| Compound | Space group | Theory | Result |
|---|---|---|---|
| CaHfIrO6 | P-31c | r2SCAN meta-GGA | elastic constant (C11) 236 GPa; elastic constant (C12) 113 GPa; elastic constant (C13) 69.1 GPa; elastic constant (C33) 102 GPa; elastic constant (C44) 48.7 GPa; elastic constant (C15) 9.7 GPa |
| Fe3Ga | Immm | r2SCAN meta-GGA | elastic constant (C11) 185 GPa; elastic constant (C12) 139 GPa; elastic constant (C13) 146 GPa; elastic constant (C22) 293 GPa; elastic constant (C23) 49.3 GPa; elastic constant (C33) 273 GPa |
| IrPt3Zn4 | P4/mmm | r2SCAN meta-GGA | elastic constant (C11) 330 GPa; elastic constant (C12) 114 GPa; elastic constant (C13) 183 GPa; elastic constant (C33) 218 GPa; elastic constant (C44) 91.1 GPa; elastic constant (C66) 66.9 GPa |
| AgZnNi2F8 | C2/m | r2SCAN+U | elastic constant (C11) 203 GPa; elastic constant (C12) 32.2 GPa; elastic constant (C13) 102 GPa; elastic constant (C22) 177 GPa; elastic constant (C23) 85.2 GPa; elastic constant (C33) 181 GPa |
| AgMoF6 | P-1 | r2SCAN+U | elastic constant (C44) 9.7 GPa; elastic constant (C55) 9.1 GPa; elastic constant (C66) 5.2 GPa; elastic constant (C14) -5.0 GPa; elastic constant (C15) -5.7 GPa; elastic constant (C16) 1.1 GPa |
| V6AlGe | Pm-3 | r2SCAN meta-GGA | elastic constant (C11) 299 GPa; elastic constant (C12) 126 GPa; elastic constant (C44) 42.2 GPa |
| Sr4CaO5 | I4/m | r2SCAN meta-GGA | elastic constant (C16) 5.1 GPa |
| Ag5Sb | C2/m | r2SCAN meta-GGA | elastic constant (C11) 118 GPa; elastic constant (C12) 77.6 GPa; elastic constant (C13) 68.9 GPa; elastic constant (C22) 105 GPa; elastic constant (C23) 73.7 GPa; elastic constant (C33) 133 GPa |
| BaPr2CuO5 | P4/mbm | r2SCAN meta-GGA | elastic constant (C11) 213 GPa; elastic constant (C12) 98.1 GPa; elastic constant (C13) 74.7 GPa; elastic constant (C33) 260 GPa; elastic constant (C44) 49.7 GPa; elastic constant (C66) 78.7 GPa |
| CeRu3Si2 | P6/mmm | r2SCAN meta-GGA | elastic constant (C11) 296 GPa; elastic constant (C12) 61.9 GPa; elastic constant (C13) 187 GPa; elastic constant (C33) 231 GPa; elastic constant (C44) 116 GPa |
| calcium gallate | Pbcm | r2SCAN meta-GGA | elastic constant (C44) 90.4 GPa; elastic constant (C55) 52.2 GPa; elastic constant (C66) 44.6 GPa |
| FeSeS | P21/c | r2SCAN meta-GGA | elastic constant (C44) 104 GPa; elastic constant (C55) 96.1 GPa; elastic constant (C66) 115 GPa; elastic constant (C15) 7.9 GPa; elastic constant (C25) 0.0 GPa; elastic constant (C35) -10.1 GPa |
| Sc4Ni3Au | R-3m | r2SCAN meta-GGA | elastic constant (C11) 171 GPa; elastic constant (C12) 90.6 GPa; elastic constant (C13) 85.4 GPa; elastic constant (C33) 163 GPa; elastic constant (C44) 42.1 GPa; elastic constant (C14) -1.9 GPa |
| Y2Rh2Zn3 | C2/m | r2SCAN meta-GGA | elastic constant (C44) 71.5 GPa; elastic constant (C55) 46.5 GPa; elastic constant (C66) 33.5 GPa; elastic constant (C15) 1.8 GPa; elastic constant (C25) 3.4 GPa; elastic constant (C35) 18.4 GPa |
| Ta14NbMo | Cmmm | r2SCAN meta-GGA | elastic constant (C11) 289 GPa; elastic constant (C12) 161 GPa; elastic constant (C13) 161 GPa; elastic constant (C22) 290 GPa; elastic constant (C23) 160 GPa; elastic constant (C33) 296 GPa |
| TaNi9Al2 | P4/mmm | r2SCAN meta-GGA | elastic constant (C11) 309 GPa; elastic constant (C12) 168 GPa; elastic constant (C13) 174 GPa; elastic constant (C33) 293 GPa; elastic constant (C44) 151 GPa; elastic constant (C66) 142 GPa |
| SrPd2InGe | P4/nmm | r2SCAN meta-GGA | elastic constant (C11) 116 GPa; elastic constant (C12) 53.1 GPa; elastic constant (C13) 80.0 GPa; elastic constant (C33) 116 GPa; elastic constant (C44) 33.0 GPa; elastic constant (C66) 22.6 GPa |
| vanadyl molybdate | Cm | r2SCAN+U+rVV10 and HSE06 | elastic constant (C46) 1.0 GPa |
| La2SbO | P4/nmm | r2SCAN+rVV10 | elastic constant (C11) 121 GPa; elastic constant (C12) 82.5 GPa; elastic constant (C13) 32.6 GPa; elastic constant (C33) 162 GPa; elastic constant (C44) 28.2 GPa; elastic constant (C66) 63.5 GPa |
| CoW(PO4)2 | P21/m | r2SCAN+U | elastic constant (C46) 8.4 GPa |
| ScNbAs | P4/nmm | r2SCAN meta-GGA | elastic constant (C11) 171 GPa; elastic constant (C12) 158 GPa; elastic constant (C13) 67.0 GPa; elastic constant (C33) 257 GPa; elastic constant (C44) 74.9 GPa; elastic constant (C66) 132 GPa |
| AgSnGeS4 | Imma | r2SCAN meta-GGA | elastic constant (C11) 84.3 GPa; elastic constant (C12) 47.5 GPa; elastic constant (C13) 56.4 GPa; elastic constant (C22) 115 GPa; elastic constant (C23) 64.7 GPa; elastic constant (C33) 77.4 GPa |
| WSe6ICl6 | P-1 | r2SCAN+U+rVV10 | elastic constant (C11) 32.4 GPa; elastic constant (C12) 8.9 GPa; elastic constant (C13) 13.5 GPa; elastic constant (C22) 24.8 GPa; elastic constant (C23) 11.6 GPa; elastic constant (C33) 28.8 GPa |
| CoRhTeO6 | P-31c | r2SCAN+U | elastic constant (C11) 313 GPa; elastic constant (C12) 153 GPa; elastic constant (C13) 86.7 GPa; elastic constant (C33) 164 GPa; elastic constant (C44) 63.2 GPa; elastic constant (C15) -12.7 GPa |